Computed values

Compound & Space group & Case & Theory & Result \\
\hline
CuZrF$_6$ & P$\bar{1}$ & - & PBE0-1/3 & magnetic moment 0.12 μB per atom \\
RhPS(210) slab & P2$_1$3 & - & r²SCAN+rVV10 & surface energy 2.01 J/m² \\
NbNi(130) slab & Cmcm & NSP calculation & r2SCAN & surface energy 2.47 J/m² \\
Hf2Cu2Ga3 & Cmcm & - & r2SCAN & interband ε2 (3 eV) 14; interband ε2 (5 eV) 13 \\